Simulation summary

Calculations on CuAu₂Pt₃ in P3̄m1, no. 164 (-0.5% [11̄00] uniaxial strain) with DFT (PBEsol) yield a softest optical mode frequency at q = 0 (negative if unstable) of 30.01 cm^-1.

Calculations on Zr₂La₂O₅S₂ in I4/mmm, no. 139 (external pressure of 6 GPa) with r2SCAN meta-GGA yield a softest optical mode frequency at q = 0 (negative if unstable) of 53.61 cm^-1.

With PET-OMAD-S (machine-learned potential), we obtain for MgCd₄SeTe₄ in I4̄m2, no. 119 a softest optical mode frequency at q = 0 (negative if unstable) of 27.39 cm^-1.

With HSE06 hybrid DFT, we obtain for Ti₂BTe in R3̄m, no. 166 a softest optical mode frequency at q = 0 (negative if unstable) of 143.8 cm^-1.

With SevenNet-l3i5 (machine-learned potential), we obtain for SnPbSeS in Pmm2, no. 25 a softest optical mode frequency at q = 0 (negative if unstable) of -107.9 cm^-1.

With PET-OMat-S (machine-learned potential), we obtain for Al₃NiCuIrZr₃ in P6̄, no. 174 a softest optical mode frequency at q = 0 (negative if unstable) of 119.2 cm^-1.

Calculations on Mg2CdZn3Se6 in P3m1 with DFT (PBEsol) yield a softest optical mode frequency at q = 0 (negative if unstable) of 23.03 cm^-1.

With r2SCAN+D3(BJ), we obtain for BiSeCl in P6₃mc, no. 186 a softest optical mode frequency at q = 0 (negative if unstable) of 19.87 cm^-1.